formula, space group, functional, result, measured
Mo, -, DFT-PBEsol, mean linear expansion coefficient α at 300 K 4.935 ppm/K; average Grüneisen parameter at 300 K 1.632; heat capacity at constant pressure (300 K) 23.77 J/(mol K); standard entropy at 298.15 K 28.67 J/(mol K), "linear thermal expansion coefficient 5 10⁻⁶/K (at STP), Grüneisen parameter 1.647 (derived from tabulated expansion, bulk modulus, density and specific heat), heat capacity 23.9 J/(mol K) (bcc, 293 K), standard entropy 6.83 cal/(mol K) (298 K, low-temperature calorimetry)"
wurtzite CdO, P63mc, DFT-PBEsol, lowest optical phonon frequency at Γ (imaginary shown as negative) 54.53 cm⁻¹; average Grüneisen parameter at 300 K 0.004; heat capacity at constant pressure (300 K) 42.68 J/(mol K); standard entropy at 298.15 K 59.60 J/(mol K), "CdO (fcc, Fm-3m): standard entropy 54.8 J/(mol K) (298 K); CdO (rock-salt, Fm-3m): heat capacity 43.6 J/(mol K) (298 K)"